{"formula": "triuranium silicide", "sg": "I4/mmm", "xc": "r2SCAN", "unit cell volume (Z = 4) [Å³]": 304.5}